NaY(PO4)F [C2/m]
functional: an estimate of Ce³⁺'s light (r2SCAN+U ΔSCF and a learned potential's force constants)
estimated Ce³⁺ Stokes shift: 0.11 eV
estimated bandwidth of each component of the Ce³⁺ emission doublet at 300 K: 142 meV